First-principles data

| formula | space group | theory | remark | result |
|---|---|---|---|---|
| Zr6GaO | R-3, rhombohedral | r²SCAN | - | unit cell volume (hexagonal axes, Z = 3) 472.0 Å³ |
| Au3Cr7O12 | P6_3/mcm, hexagonal | HSE06 | - | unit cell volume 488.4 Å³; number of formula units Z 2; volume per atom 11.10 Å³ |
| Cu3Sn4 | P-3m1, trigonal | PET-OMat-S (machine-learned potential) | - | volume of the conventional unit cell (7 atoms) 148.8 Å³ |
| WZ aluminum arsenide | - | PW91 | - | unit cell volume 94.08 Å³; number of atoms in the cell 4 |
| LiCu2F6 | P321, trigonal | SevenNet-0 (machine-learned potential) | - | volume of the conventional unit cell 98.40 Å³; number of formula units Z 1 |
| Ge3PbC4 | P-6m2, hexagonal | GFN1-xTB (tight binding) | doubtful: it relaxed to a cell whose proportions differ from the given one's by over 8% | volume of the conventional unit cell (Z = 1) 158.8 Å³ |
| Al4Si4TeSe3 | Pm, monoclinic | r²SCAN+rVV10 | - | cell volume V 293.1 Å³; number of formula units Z 1 |
| PdNiSi2 | P2_1/m, monoclinic | PBE | - | unit cell volume (8 atoms) 109.5 Å³ |
| tantalum phosphide | P-62m, hexagonal | r²SCAN | - | cell volume V 107.2 Å³; number of atoms in the cell 6 |
| ordered Mg0.2Cd0.4Zn0.4S | R3m, rhombohedral | PBE+D3(BJ) | - | volume of the conventional unit cell (hexagonal axes) 673.0 Å³; number of atoms in the cell 30 |
| Zr8Tc | R-3, rhombohedral | r²SCAN | - | cell volume V (hexagonal axes, 27 atoms) 596.4 Å³ |
| MnCu2In | Fm-3m | r²SCAN | - | unit-cell volume (16 atoms) 234.7 Å³; volume per atom 14.67 Å³ |
| BaLa2Ru6Sb6 | Fmmm, orthorhombic | r²SCAN | - | unit cell volume (60 atoms) 1356 Å³ |
| Mg2AsP7 | P1, triclinic | PBEsol | - | conventional cell volume 197.7 Å³; number of formula units Z 1 |
| ordered Sn0.5Si2.5C | Cm, monoclinic | PET-OMAD-S (machine-learned potential) | - | unit cell volume (16 atoms) 258.5 Å³ |
| Mg2ZnS3 | P3m1, trigonal | PBE | - | cell volume V 132.5 Å³; number of atoms in the cell 6 |